Calculated properties

ordered Zr₀.₂₅Ti₀.₇₅N (space group Pm3̄m, No. 221) | revPBE | volume of the unit cell 83.76 Å³ | number of atoms in the cell 8
1T-HfSe2 (space group P-3m1) | r²SCAN+D3(BJ) | volume of the unit cell 75.31 Å³ | number of atoms in the cell 3
gold(I) iodide (space group Cmcm, No. 63) | rev-vdW-DF2 | volume of the unit cell (8 atoms) 247.0 Å³
AlTi₈Nb₈Sb₇O₄₈ (space group P1, No. 1) | r²SCANh | volume of the unit cell (Z = 1) 879.1 Å³ | volume per atom 12.21 Å³
CaTi2N3 (space group Immm) | r2SCAN | volume of the unit cell 142.2 Å³ | number of formula units Z 2
Na₂Ta₂O₅F₂ (space group I4₁md, No. 109) | r2SCAN | volume of the unit cell (Z = 4) 574.6 Å³
TaNbMoP₃ (space group Cm, No. 8) | r2SCAN | volume of the unit cell (12 atoms) 184.8 Å³ | volume per atom 15.40 Å³
FeCoPd2 (space group I-4m2) | MACE-MPA-0 (machine-learned potential) | volume of the unit cell 110.0 Å³ | number of formula units Z 2 | volume per atom 13.76 Å³
Sc₂InAlN₄ (space group P4mm, No. 99) | PBEsol | volume of the unit cell 87.38 Å³ | number of formula units Z 1 | volume per atom 10.92 Å³
lanthanum oxyfluoride (space group Pnma, No. 62) | r2SCAN | volume of the unit cell (Z = 4) 177.7 Å³
SbCl5 (space group P63/mmc) | r²SCAN+D3(BJ) | volume of the unit cell (Z = 2) 368.1 Å³
AuTlS₂ (space group P4/mbm, No. 127) | PBEsol | volume of the unit cell 191.3 Å³ | number of formula units Z 2
TiMoRu₆ (space group P6̄m2, No. 187) | PET-MAD-S 1.6 (machine-learned potential) | volume of the unit cell 112.0 Å³ | number of atoms in the cell 8 | volume per atom 14.01 Å³
PbHgF6 (space group R-3) | r2SCAN | volume of the unit cell (hexagonal axes) 384.0 Å³ | number of formula units Z 3 | volume per atom 16.00 Å³
zinc blende hafnium carbide (space group F4̄3m, No. 216) | LDA | volume of the unit cell (8 atoms) 122.2 Å³
Nd2MgTiO6 (space group P21/c) | r2SCAN | volume of the unit cell 238.6 Å³ | number of formula units Z 2
TiSn₂O₆ (space group P3̄1m, No. 162) | r²SCAN-L | volume of the unit cell (9 atoms) 102.6 Å³ | volume per atom 11.40 Å³
Sr₂FeAgO₆ (space group R3̄, No. 148) | PBEsol | volume of the unit cell (hexagonal axes, Z = 3) 359.1 Å³ | volume per atom 11.97 Å³
KBa2NbS4F2 (space group P-1) | r²SCAN+rVV10 | volume of the unit cell 541.8 Å³ | number of atoms in the cell 20
BaSrLaRuO₆ (space group R3, No. 146) | r2SCAN (remark: not the ground state) | volume of the unit cell (hexagonal axes, Z = 3) 457.7 Å³ | volume per atom 15.26 Å³
Ca₂Pt₃Si (space group R3̄m, No. 166) | r2SCAN | volume of the unit cell (hexagonal axes, 18 atoms) 322.4 Å³ | volume per atom 17.91 Å³
zinc-blende CdS (space group F-43m) | r²SCAN+rVV10 | volume of the unit cell (8 atoms) 200.3 Å³
PbGeSbAs (space group R3m, No. 160) | LDA | volume of the unit cell (hexagonal axes, 12 atoms) 323.5 Å³
Hf₃GeSn₂ (space group P3m1, No. 156) | optB88-vdW | volume of the unit cell (6 atoms) 153.8 Å³